First-principles data

Calculations on vanadium rhenium sulfide (V2ReS6) (Cm) (uniaxial [010] strain of +1.5%, laterally clamped) with PBEsol+DMFT yield a linear specific heat coefficient γ of 10.134 mJ/(mol K²).
With r2SCAN, we obtain for La2YPdPt2Sn3 (Amm2) an energy above the convex hull of 12 meV/atom, a cohesive energy of 5.24 eV per atom, a N(EF) of 0.33 per eV per atom, an unrenormalized Sommerfeld coefficient γ0 of 7.02 mJ/(mol K²), a density of 9.68 g/cm3 and a heat of formation with spin-orbit effects included of -1.088 eV per atom.